{"formula": "Ba₂FeV₂O₉ (barium iron vanadium oxide)", "sg": "P2₁/m, #11", "xc": "r²SCAN+U", "net magnetic moment [μB/formula unit]": 4.00}
{"formula": "La3FeAl2O9", "sg": "Cmmm", "xc": "GGA-PBEsol", "remark": "another spin order may be lower", "net moment [μB per formula unit]": 1.25}